First-principles data

tetragonal PtS, at 10 GPa by PET-OMAD-S (machine-learned potential) -> wavenumber of the lowest-lying optical phonon at the Brillouin zone centre (negative if imaginary) 108.6 cm^-1, mean coefficient of linear thermal expansion at T = 300 K 1.802 ppm/K, basal-plane linear expansion coefficient α⊥ at 300 K 4.120 ppm/K, linear thermal expansion coefficient parallel to the c axis at 300 K -2.834 ppm/K, macroscopic Grüneisen parameter at 300 K 0.427, isobaric heat capacity Cp at T = 300 K 42.50 J/(mol K) [experiment: PtS (P42/mmc) at ambient pressure: heat capacity = 43.68 J/(mol K) (powder, 304.4 K)]
La2BiBr2 (R-3m) by PBEsol, harmonic -> top-to-bottom frequency ratio of the lowest-lying gap in the PBEsol phonon spectrum (1 when there is no gap) 1, E_ZPE from PBEsol phonons 17.1 meV atom⁻¹, vibrational contribution to the entropy at T = 298 K from DFT-PBEsol 239.5 J/(mol K)
AlScN2 (C2/m, No. 12) by PET-OMAD-S (machine-learned potential) -> mean coefficient of linear thermal expansion at T = 300 K 6.325 ppm/K, macroscopic Grüneisen parameter at 300 K 1.346, isobaric heat capacity Cp at T = 300 K 70.44 J/(mol K), S_298.15 53.88 J/(mol K)
GaAlBP3 (P3m1) by PET-OMAD-S (machine-learned potential) -> wavenumber of the lowest-lying optical phonon at the Brillouin zone centre (negative if imaginary) 79.58 cm^-1, mean coefficient of linear thermal expansion at T = 300 K 3.823 ppm/K, basal-plane linear expansion coefficient α⊥ at 300 K 4.019 ppm/K, linear thermal expansion coefficient parallel to the c axis at 300 K 3.431 ppm/K, macroscopic Grüneisen parameter at 300 K 0.576, isobaric heat capacity Cp at T = 300 K 119.70 J/(mol K)